Simulation summary

MoCr2Al (#225)
functional: r2SCAN+SOC
remark: doubtful; another spin order may be lower
total magnetic moment per formula unit: 3.01 Bohr magnetons

V2Fe5 (#139)
functional: DFT (PBEsol)
remark: other calculations of this phase find no net moment
total magnetic moment per formula unit: 9.20 Bohr magnetons

Ag3NbS4 (#31)
functional: DFT (r2SCAN)
total magnetic moment per formula unit: 0.00 Bohr magnetons

FeSi-type osmium monosilicide
functional: DFT (r2SCAN)
total magnetic moment per formula unit: 0.00 Bohr magnetons

LiMg2In2 (Cmmm)
functional: DFT (r2SCAN)
total magnetic moment per formula unit: 0.00 Bohr magnetons

ZrNbO4 (#12)
functional: DFT (r2SCAN)
total magnetic moment per formula unit: 1.00 Bohr magnetons

α-TiPt
functional: revPBE
total magnetic moment per formula unit: 0.00 Bohr magnetons

HgGa4As4Se (#160)
functional: DFT (r2SCAN)
total magnetic moment per formula unit: 0.00 Bohr magnetons

BaCu2O2 (#141)
functional: DFT (r2SCAN)
total magnetic moment per formula unit: 0.00 Bohr magnetons

CuTaS3 (Pnma)
functional: HSE06+D3
total magnetic moment per formula unit: 0.00 Bohr magnetons

AgBiTi2O6 (#146)
functional: hybrid DFT (HSE06)
total magnetic moment per formula unit: 0.00 Bohr magnetons

NaYBi2MgI12 (P312)
functional: DFT (r2SCAN)
total magnetic moment per formula unit: 0.00 Bohr magnetons

perovskite CaMoO3
functional: DFT (PBE)
total magnetic moment per formula unit: 0.00 Bohr magnetons

UCu2Ge2 (#139)
functional: DFT (r2SCAN)
remark: other calculations of this phase find no net moment
total magnetic moment per formula unit: 2.74 Bohr magnetons

Na3H(OH)2 (#44)
functional: DFT (PBEsol)
total magnetic moment per formula unit: 0.00 Bohr magnetons

Rb3YCl6 (#14)
functional: r2SCAN+rVV10
total magnetic moment per formula unit: 0.00 Bohr magnetons

FeAl2 (#70)
functional: DFT (r2SCAN)
total magnetic moment per formula unit: 1.5 Bohr magnetons

V12PdGe3 (Pmmm)
functional: DFT (r2SCAN)
total magnetic moment per formula unit: 0.00 Bohr magnetons

MgCd2O3 (#36)
functional: hybrid DFT (HSE06)
total magnetic moment per formula unit: 0.00 Bohr magnetons

Mg9Bi8 (R-3m)
functional: r2SCAN+rVV10
total magnetic moment per formula unit: 0.00 Bohr magnetons

Ti2TaMo2Ru2 (#62)
functional: DFT (r2SCAN)
total magnetic moment per formula unit: 0.00 Bohr magnetons

CsK3Cr2F12 (#115)
functional: DFT (r2SCAN)
remark: another spin order may be lower
total magnetic moment per formula unit: 4.01 Bohr magnetons

LuSbSe3 (#62)
functional: r2SCAN+rVV10
total magnetic moment per formula unit: 0.00 Bohr magnetons

Ba2TaMoO6 (#123)
functional: hybrid DFT (HSE06)
total magnetic moment per formula unit: 0.00 Bohr magnetons

Ba2SnSb3 (#6)
functional: r2SCAN+rVV10
total magnetic moment per formula unit: 0.00 Bohr magnetons

Ba8AgGa2 (#12)
functional: r2SCAN+rVV10
remark: the magnetic order is undecided
total magnetic moment per formula unit: 0.30 Bohr magnetons

LiRh6GaH (#216)
functional: DFT (r2SCAN)
total magnetic moment per formula unit: 0.00 Bohr magnetons

Bi2RuFeO6 (#146)
functional: DFT (PBEsol)
remark: another spin order may be lower
total magnetic moment per formula unit: 3.86 Bohr magnetons

AlRuO4 (#30)
functional: DFT (r2SCAN)
total magnetic moment per formula unit: 0.00 Bohr magnetons

Na2LaBiS4 (I-4m2)
functional: r2SCAN+rVV10
total magnetic moment per formula unit: 0.00 Bohr magnetons

Ba3La2(CO3)5F2 (#12)
functional: DFT (r2SCAN)
total magnetic moment per formula unit: 0.00 Bohr magnetons

Heusler Rh2MnGe
functional: vdW-DF-cx
remark: in its own antiferromagnetic order
total magnetic moment per formula unit: 0.00 Bohr magnetons